Calculated properties

The complex formed by substitutional silicon on the aluminum site and a vacant arsenic site in Al1 As1 was studied in HSE (remark: Si_Al–v_As can rearrange into a lower defect; shallow levels aren't counted), where its highest stable charge equals 2 e and its lowest stable charge equals -1 e.

The complex formed by substitutional lanthanum on the zirconium site and substitutional silicon on the hafnium site in ordered Hf0.5Zr0.5O2 (space group Pc, #7) (chemically ordered alloy) was studied in HSE (remark: the host may rearrange around La_Zr–Si_Hf(+2); shallow levels aren't counted), where its highest stable charge equals 2 e.

The complex formed by substitutional sulfur on the phosphorus site and a vacant phosphorus site in In1 P1 was studied in HSE (remark: shallow levels aren't counted), where its highest stable charge equals 2 e.

Within HSE, P on Si's site next to P on Si's site in 4H-SiC (space group P63mc) (remark: shallow levels aren't counted) is found to have a highest stable charge of 2 e and a lowest stable charge of 0 e.

Within HSE, the complex formed by substitutional nitrogen on the oxygen site and substitutional nitrogen on the oxygen site in alpha-quartz GeO2 (remark: the host may rearrange around N_O–N_O(+2); shallow levels aren't counted) is found to have a highest stable charge of 2 e.

The complex formed by substitutional carbon on the silicon site and hydrogen at an interstitial site in alpha-quartz SiO2 (space group P3221, #154) was studied in HSE (remark: shallow levels aren't counted), where its highest stable charge equals 1 e and its lowest stable charge equals -1 e.

Within HSE, the complex formed by substitutional yttrium on the aluminum site and substitutional zinc on the aluminum site in α-Al2O3 (space group R-3c, #167) (remark: shallow levels aren't counted) is found to have a highest stable charge of 2 e and a lowest stable charge of -1 e.

Within HSE, the complex formed by substitutional carbon on the oxygen site and substitutional carbon on the oxygen site in c-In2O3 (remark: C_O–C_O(+8) is lower with its parts further apart; C_O–C_O(+8) may not be converged; a level of C_O–C_O may be missing; shallow levels aren't counted) is found to have a highest stable charge of 8 e.

Within HSE, the complex formed by substitutional sulfur on the nitrogen site and substitutional titanium on the aluminum site in Al1 N1 (remark: shallow levels aren't counted) is found to have a highest stable charge of 2 e and a lowest stable charge of 0 e.

Within HSE, substitutional phosphorus on the silicon site in orthorhombic N2 O1 Si2 (space group Cmc21, #36) (remark: shallow levels aren't counted) is found to have a highest stable charge of 1 e.

Within HSE, the complex formed by substitutional aluminum on the boron site and a vacant boron site in hexagonal BN (remark: Al_B–v_B(0) has rearranged away from the named sites; shallow levels aren't counted) is found to have a highest stable charge of 0 e.